Simulation summary

K₅AgO₂S (P4/mmm) by r²SCAN+rVV10 with HSE06 band edges (remark: only lower bounds) → depth of the n-type pinning level below EC 0.52 eV